Calculated properties

Q: What does r2SCAN + SOC give for Zr2Fe5B4 (Fmmm)?
A: The magnetization due to electron spin is 0.40 T.

Task: estimate the r2SCAN + SOC result for the Fe-Ni compound Fe2Ni (#63).
Answer: magnetization due to electron spin 2.19 T

Q: What does r2SCAN + SOC give for ordered VTe0.5Se1.5 (#6)?
A: The magnetization due to electron spin is 0.22 T.

Task: estimate the r2SCAN + SOC result for the Fe-Ni-Rh-Zn compound FeNiRhZn (#216).
Answer: magnetization due to electron spin 1.07 T

Q: What does r2SCAN + SOC give for the Co-Pd-Cu compound CoPd6Cu5 (#71)?
A: The magnetization due to electron spin is 0.21 T.

Task: estimate the r2SCAN + SOC result for the Cr-Co-Ni compound Cr2CoNi (#47).
Answer: magnetization due to electron spin 0.31 T

Q: What does r2SCAN + SOC give for Mn3Co3Si2 (manganese cobalt silicide) (#160)?
A: The magnetization due to electron spin is 1.04 T.

Task: estimate the r2SCAN + SOC result for the Nb-Co compound Nb3Co5 (#65).
Answer: magnetization due to electron spin 0.52 T

Q: What does r2SCAN + SOC give for Co5RhPt6 (Immm)?
A: The magnetization due to electron spin is 0.97 T.

Q: What does r2SCAN + SOC give for ScNiRu2C (scandium nickel ruthenium carbide) (#123)?
A: The magnetization due to electron spin is 0.19 T.

Task: estimate the r2SCAN + SOC result for Fe2NiB (Pnma).
Answer: magnetization due to electron spin 1.55 T

Task: estimate the r2SCAN + SOC result for InV(BF4)F2 (#1).
Answer: magnetization due to electron spin 0.25 T

Q: What does r2SCAN + SOC give for Ag2BiF6 (silver bismuth fluoride) (#12)?
A: The magnetization due to electron spin is 0.08 T.

Task: estimate the r2SCAN + SOC result for the Fe-Co compound Fe4Co (#139).
Answer: magnetization due to electron spin 2.52 T

Task: estimate the r2SCAN + SOC result for the Ni-Zn compound Ni5Zn (#12).
Answer: magnetization due to electron spin 0.52 T

Task: estimate the r2SCAN + SOC result for Cs2CrI2Cl2 (#64).
Answer: magnetization due to electron spin 0.18 T